Calculated properties

Task: estimate the rev-vdW-DF2 result for AgCuSn2 in P4mm.
Answer: volume of the unit cell 82.14 Å³, number of atoms in the cell 4 and volume per atom 20.53 Å³

Q: What does PBEsol+U give for perovskite KFeF3 (remark: not the ground state)?
A: The cell volume V (5 atoms) is 69.88 Å³ and the volume per atom is 13.98 Å³.

Task: estimate the DFT-PBEsol result for scheelite-type GdAsO4.
Answer: unit cell volume (Z = 4) 285.9 Å³ and volume per atom 11.91 Å³

Task: estimate the DFT (r2SCAN) result for Pb2CmSbO6 in C2/c.
Answer: volume of the conventional unit cell 601.2 Å³ and number of atoms in the cell 40

Q: What does DFT (r2SCAN) give for YIrGe2 in Immm?
A: The unit-cell volume is 606.1 Å³ and the number of atoms in the cell is 32.

Q: What does r²SCAN+U give for CaCu2O4 in I41/a?
A: The unit cell volume (Z = 4) is 306.0 Å³.

Q: What does DFT-PBE give for CePt2Be2 in P-3m1?
A: The unit cell volume is 88.50 Å³ and the number of atoms in the cell is 5.

Q: What does revPBE+D3 give for BaZnF4 in Cmc2_1?
A: The unit-cell volume is 374.9 Å³ and the number of atoms in the cell is 24.

Task: estimate the MS1 result for Cu3AsS2Se2 in C2.
Answer: volume of the unit cell 316.6 Å³ and number of atoms in the cell 16

Q: What does r²SCAN+rVV10 give for Ca2TiO4 in I4/mmm?
A: The cell volume V is 171.9 Å³ and the number of formula units Z is 2.

Q: What does DFT (r2SCAN) give for LuIrSi3 in I4mm?
A: The cell volume V (10 atoms) is 166.0 Å³.

Q: What does r²SCAN+rVV10 give for NbSe in P6_3/mmc?
A: The unit cell volume (4 atoms) is 71.61 Å³.

Task: estimate the CAM-B3LYP result for SrCaAu2P2 in Imm2.
Answer: volume of the unit cell 536.0 Å³ and number of formula units Z 4

Q: What does DFT-PBEsol give for Ca3BiCl3 in Pm-3m?
A: The unit cell volume (7 atoms) is 209.1 Å³ and the volume per atom is 29.87 Å³.

Q: What does DFT-PBEsol give for Ba2ZnAsSb in P2_1/m?
A: The unit cell volume is 337.0 Å³ and the number of atoms in the cell is 10.

Q: What does HSE12 give for Ti2V3Fe in R-3m?
A: The unit cell volume (hexagonal axes) is 247.4 Å³ and the number of atoms in the cell is 18.

Q: What does DFT (LDA) give for HfPt2Au in I4/mmm?
A: The conventional cell volume (8 atoms) is 128.3 Å³.

Q: What does MACE-MPA-0 (machine-learned potential) give for Ga3Al5N8 in Cm?
A: The cell volume (32 atoms) is 353.9 Å³.

Task: estimate the hybrid DFT (HSE06) result for CoNi2MgC in P4/mmm (remark: doubtful: the cells may be in different spin or electronic states, so their differences needn't come from the stated change).
Answer: unit cell volume (Z = 1) 52.84 Å³ and volume per atom 10.57 Å³

Task: estimate the hybrid DFT (HSE06) result for IrPb in P6_3/mmc.
Answer: volume of the conventional unit cell (Z = 2) 82.70 Å³

Q: What does r²SCAN+rVV10 give for NbSe3 in P2_1/m?
A: The volume of the conventional unit cell is 522.0 Å³, the number of formula units Z is 6 and the volume per atom is 21.75 Å³.

Task: estimate the DFT-PBEsol result for LiO in P-6m2.
Answer: cell volume V (4 atoms) 32.77 Å³ and volume per atom 8.192 Å³

Task: estimate the SevenNet-l3i5 (machine-learned potential) result for Hf4SO7 in P1.
Answer: unit cell volume (12 atoms) 146.3 Å³ and volume per atom 12.19 Å³

Q: What does mBEEF give for NbAu in P4/mmm?
A: The unit-cell volume (2 atoms) is 33.81 Å³.

Task: estimate the DFT (r2SCAN) result for Pt6Cu8SnPb in P-1.
Answer: conventional cell volume 229.4 Å³ and number of atoms in the cell 16

Task: estimate the DFT-PBEsol result for Cu3Zn2 in R-3m.
Answer: cell volume V (hexagonal axes, 15 atoms) 180.0 Å³ and volume per atom 12.00 Å³

Q: What does hybrid DFT (HSE06) give for BaFeF4 in Cmc21?
A: The unit-cell volume is 373.4 Å³, the number of atoms in the cell is 24 and the volume per atom is 15.56 Å³.

Task: estimate the DFT (r2SCAN) result for KI3Cl2 in P2_1/m.
Answer: cell volume V (12 atoms) 482.6 Å³

Task: estimate the DFT (r2SCAN) result for Ni5Ag7Zn2Al2Ge2 in P4/mmm.
Answer: cell volume V 254.2 Å³ and number of formula units Z 1

Q: What does DFT (r2SCAN) give for WNi in Pmma?
A: The unit cell volume is 52.14 Å³ and the number of atoms in the cell is 4.

Task: estimate the r²SCANh result for CeMoO4Cl in Pc.
Answer: cell volume (Z = 4) 440.4 Å³

Q: What does BEEF-vdW give for BaNiPF in P4/nmm?
A: The cell volume V is 154.7 Å³ and the number of formula units Z is 2.